When AgHg2BS4 (I-4) (on the lattice of AgHg2BSe4) is calculated with PET-OMat-S (machine-learned potential), the softest optical mode frequency at q = 0 (negative if unstable) is 10.49 1/cm.
When HfRhPtZn (I-4m2) is calculated with PBEsol, the softest optical mode frequency at q = 0 (negative if unstable) is 131.3 1/cm, the phonon resistivity ρph perpendicular to c at T = 300 K is 30.04 μΩ·cm, the ρph(300 K) along c is 3.505 μΩ·cm, the electron-phonon coupling strength λ is 0.195 and the electron mean free path at 300 K is 15.61 nm.
When MgAg2SiTe4 (I-42m) (-1% biaxial strain in the (100) plane) is calculated with PBEsol, the softest optical mode frequency at q = 0 (negative if unstable) is 26.55 1/cm.
When ScNbO4 (C2/m) (+0.8% biaxial strain in the (001) plane) is calculated with HSE06, the softest optical mode frequency at q = 0 (negative if unstable) is 69.13 1/cm.
We ran HSE12s on PbSnSr2Si (Pm) ((010)-plane biaxial strain: +2.4%) and found that its softest optical mode frequency at q = 0 (negative if unstable) is 49.86 1/cm.
We ran LDA on CuYSe2 (R-3m) and found that its softest optical mode frequency at q = 0 (negative if unstable) is 51.94 1/cm.
When Al2CuLiSe4 (I-4) is calculated with PBEsol, the softest optical mode frequency at q = 0 (negative if unstable) is 64.38 1/cm.
When TaCuGe (I4/mmm) is calculated with PBEsol, the softest optical mode frequency at q = 0 (negative if unstable) is 85.95 1/cm, the phonon resistivity ρph perpendicular to c at T = 300 K is 26.96 μΩ·cm, the ρph(300 K) along c is 27.48 μΩ·cm, the electron-phonon coupling strength λ is 0.274 and the electron mean free path at 300 K is 10.33 nm.
When α-iron disilicide (-2.4% (001) biaxial strain, out-of-plane dimension fixed) is calculated with PET-OMat-S (machine-learned potential), the softest optical mode frequency at q = 0 (negative if unstable) is 226.2 1/cm.
We ran CAM-B3LYP on GaSnCsF6 (P1) (-1.2% strain applied along the [001] axis) (remark: doubtful: this method may have relaxed the cell to another structure than the given one) and found that its softest optical mode frequency at q = 0 (negative if unstable) is 19.84 1/cm.
We ran PET-OMAD-S (machine-learned potential) on AuZrGe2 (P4/mmm) and found that its softest optical mode frequency at q = 0 (negative if unstable) is 69.83 1/cm.
We ran r2SCAN on Pb3SiGe4 (R3m) and found that its softest optical mode frequency at q = 0 (negative if unstable) is 15.79 1/cm.
When Mn2YGeSi (I4mm) is calculated with SevenNet-0 (machine-learned potential), the softest optical mode frequency at q = 0 (negative if unstable) is 131.3 1/cm.
When ordered PtS0.75Se1.25 (P3m1) (+3% (0001) biaxial strain, out-of-plane dimension fixed) is calculated with r²SCAN+D3(BJ), the softest optical mode frequency at q = 0 (negative if unstable) is 18.82 1/cm.
We ran MACE-MPA-0 (machine-learned potential) on Ti2W2Ta (I4/mmm) and found that its softest optical mode frequency at q = 0 (negative if unstable) is 73.52 1/cm.
We ran PET-MAD-S 1.6 (machine-learned potential) on LiMgPtBi (F-43m) and found that its softest optical mode frequency at q = 0 (negative if unstable) is 82.51 1/cm.